crystal  space group  case  functional  remark  Seebeck coefficient at 300 K and a carrier concentration of 1e+18 cm⁻³ [μV/K]  Seebeck coefficient at 300 K and a carrier concentration of 1e+19 cm⁻³ [μV/K]  Seebeck coefficient at 300 K and a carrier concentration of 1e+20 cm⁻³ [μV/K]  Seebeck coefficient at 300 K and a carrier concentration of 1e+21 cm⁻³ [μV/K]
LiUO₂(AsO₄)·4H₂O  P4/n  conduction-band electrons  HSE06 + SOC  The electrons are so heavy that they may hop rather than move in bands, which the calculation assumes  -792  -593  -394  -190
spinel MgGa₂O₄  -  hole carriers  r2SCAN + SOC  -  807  609  414  240
CaGeF₆  R3̄  hole carriers  HSE06 + SOC  The holes are so heavy that they may hop rather than move in bands, which the calculation assumes  917  719  521  324
PbCN2  Pnma  holes  HSE06 + SOC  -  674  476  280  101